Computed values

formula & symmetry & method & result \\
\hline
ordered Ba0.5Sr0.5ZnOTe & P3m1 & DFT (r2SCAN) & phonon cut-off frequency ν_max 584 cm-1; zone-center wavenumber νLO of the highest longitudinal mode 584 cm-1; average phonon frequency 177 cm-1; Debye temperature θD from the average phonon frequency 340 K; largest phonon band gap 140 cm-1; ZPE 32.9 meV/atom \\
ordered ZnTe0.5Se0.5 & I-42d & r²SCAN+rVV10 & phonon cut-off frequency ν_max 236 cm-1; zone-center wavenumber νLO of the highest longitudinal mode 236 cm-1; average phonon frequency 142 cm-1; Debye temperature θD from the average phonon frequency 272 K; largest phonon band gap 0 cm-1; ZPE 26.4 meV/atom \\
CuAuGa4 & P4/mmm & DFT (r2SCAN) & phonon cut-off frequency ν_max 222 cm-1; average phonon frequency 134 cm-1; Debye temperature θD from the average phonon frequency 257 K; largest phonon band gap 0 cm-1; ZPE 24.9 meV/atom; cV(298 K) 0.267 J g⁻¹ K⁻¹ \\
YMoB4 & Pbam & DFT (r2SCAN) & phonon cut-off frequency ν_max 879 cm-1; average phonon frequency 477 cm-1; Debye temperature θD from the average phonon frequency 916 K; largest phonon band gap 58 cm-1; ZPE 88.8 meV/atom; cV(298 K) 0.425 J g⁻¹ K⁻¹ \\